La4Zr3O12 (P1) | GGA-PBE | unit cell volume: 286.1 Å³ | number of formula units Z: 1 | volume per atom: 15.06 Å³
Al2 Cr1 S4 (Fd-3m, No. 227) | r²SCAN | volume of the conventional unit cell (56 atoms): 1026 Å³
Cu1 Mn2 Pt3 (P4/mmm, No. 123) | BEEF-vdW | conventional cell volume: 88.24 Å³ | number of atoms in the cell: 6
As2 Mo1 Ni1 (P6_3/mmc, No. 194) | GGA-PBEsol | cell volume: 119.3 Å³ | number of atoms in the cell: 8 | volume per atom: 14.91 Å³
Ge5 Pt3 Y2 (Cmc2_1, No. 36) | r²SCAN | cell volume V: 732.4 Å³ | number of atoms in the cell: 40
Co1 Ni1 Si8 V2 (R3m, No. 160) | SevenNet-l3i5 (machine-learned potential) | unit-cell volume (hexagonal axes): 496.2 Å³ | number of atoms in the cell: 36
AuGe4P2 (C2/m) | r²SCAN | volume of the conventional unit cell (Z = 2): 278.1 Å³
K1 N9 Na2 (C2/m, No. 12) | GGA-PBEsol | unit cell volume (24 atoms): 386.9 Å³
As2 Ca2 Ge1 Pd4 Si1 (Amm2, No. 38) | GGA-PBEsol | volume of the unit cell: 360.6 Å³ | number of atoms in the cell: 20
xenotime yttrium(III) phosphate | PET-OMAD-S (machine-learned potential) | volume of the unit cell (Z = 4): 285.2 Å³
Al2 In1 P3 (Imm2, No. 44) | r2SCAN+rVV10 | unit cell volume: 263.4 Å³ | number of formula units Z: 2
Ca2 Cs1 Rb1 Sb2 (P4mm, No. 99) | optB88-vdW | unit-cell volume: 252.8 Å³ | number of atoms in the cell: 6
ordered Al0.5Ga0.5N (P3m1, No. 156) | PET-MAD-S 1.6 (machine-learned potential) | cell volume (8 atoms): 87.21 Å³
Sc3TlC (Pm-3m) | PET-OMAD-S (machine-learned potential) | volume of the conventional unit cell (Z = 1): 91.04 Å³
Li4PbO4 (lithium orthoplumbate) (Cmcm, No. 63) | GGA-PBE | unit cell volume (Z = 4): 407.5 Å³
TaIrCuAl5 (P3m1) | TM | cell volume V: 122.7 Å³ | number of atoms in the cell: 8 | volume per atom: 15.34 Å³